Task: estimate the r²SCAN+rVV10 result for SbSe3 (P21/m).
Answer: volume of the unit cell 440.6 Å³ and number of formula units Z 4

Q: What does PBE+D3(BJ) give for Hf3S3Te2Se (P31m)?
A: The volume of the unit cell (Z = 1) is 221.4 Å³.

Task: estimate the PET-OMat-S (machine-learned potential) result for ordered In0.5Ga0.5P (P3m1).
Answer: volume of the unit cell 94.57 Å³, number of atoms in the cell 4 and volume per atom 23.64 Å³

Task: estimate the AM05+SOC result for NiAs-type niobium(II) sulfide (P63/mmc).
Answer: volume of the unit cell (4 atoms) 60.91 Å³